First-principles data

orthorhombic Ti₃Sn₇O₂₀ (#65), electron carriers
functional: r²SCAN + spin-orbit coupling
highest power factor over relaxation time (300 K): 4.7 ×10¹⁰ W/(m K² s)
highest power factor over relaxation time (600 K): 10 ×10¹⁰ W/(m K² s)
highest power factor over relaxation time (900 K): 13 ×10¹⁰ W/(m K² s)

tetragonal Cu₄HfS₄ (#121), electron carriers
functional: r²SCAN + spin-orbit coupling
highest power factor over relaxation time (300 K): 8.4 ×10¹⁰ W/(m K² s)
highest power factor over relaxation time (600 K): 21 ×10¹⁰ W/(m K² s)
highest power factor over relaxation time (900 K): 38 ×10¹⁰ W/(m K² s)

orthorhombic InP₅ (#26), hole carriers
functional: HSE06 + spin-orbit coupling
highest power factor over relaxation time (with a coefficient of at least 100 microvolt per K, 300 K): 7.6 ×10¹⁰ W/(m K² s)

tetragonal Sr₃Al₂O₆ (tristrontium aluminate) (#139), electron carriers
functional: r²SCAN + spin-orbit coupling
highest power factor over relaxation time (300 K): 7.3 ×10¹⁰ W/(m K² s)
highest power factor over relaxation time (600 K): 19 ×10¹⁰ W/(m K² s)
highest power factor over relaxation time (900 K): 30 ×10¹⁰ W/(m K² s)